First-principles data

With LDA, we obtain for titanium nitride in Pm-3m a net moment of 0.00 μB/formula unit. Calculations on Be₂As₂O₇ in Cmmm with GGA-PBEsol yield a total spin moment per formula unit of 0.00 μB. With r²SCAN, we obtain for RuAsSe in P2₁/c a magnetic moment of 0.00 μB per formula unit. With GGA-PBE, we obtain for Ni₃B₄As₄ in P-43m a magnetic moment of 0.00 μB per formula unit. With r2SCAN+U, we obtain for Cr₂TcO₆ in P4₂/mnm a net magnetisation per formula unit of 7.00 μ_B. With r²SCAN, we obtain for In3C2F in Pnma a magnetic moment of 0.00 μB per formula unit. With HSE06+D3, we obtain for Mn₂Te₂Se in C2/m (remark: the magnetic order is undecided) a magnetic moment per formula unit of 0.32 μB. Calculations on Li₂Mg₃Si₂ in R3m with r2SCAN+rVV10 yield a net moment per formula unit of 0.00 μB. Calculations on Na₂PaU₂Se₆ in C2/m with r2SCAN+rVV10 yield a magnetic moment of 7.00 μB per formula unit. Calculations on Ca2Mn12As7 in P-6 with r²SCAN yield a magnetic moment of 0.00 μB/formula unit. With r²SCAN, we obtain for cristobalite-like boron phosphate a magnetic moment of 0.00 μB/formula unit. Calculations on Ba3Nd2F12 in P-6 with LDA (remark: 4f moments left out) yield a total magnetic moment of 0.00 μB per formula unit. With MGGAC, we obtain for Co₂CuIn in P4/mmm (remark: another spin order may be lower) a total spin moment per formula unit of 3.39 μB. With r²SCAN, we obtain for Pt₇MoN₁₆ in R-3 a net magnetic moment of 2.36 μB per formula unit. With r2SCAN+rVV10, we obtain for Cu₂MoTe₅ in P-6m2 a magnetic moment of 0.00 μB/formula unit. Calculations on Ni₅Ge₃ in P6₃/mcm with r²SCAN yield a total spin moment of 0.00 μB/formula unit.